First-principles data

Q: What does PBEsol give for ordered CuAlTe0.25Se0.75S (No. 1)?
A: The enthalpy of mixing ΔH_mix from the P-4 end members CuAlSeS and CuAlTeS is 4.237 meV atom⁻¹.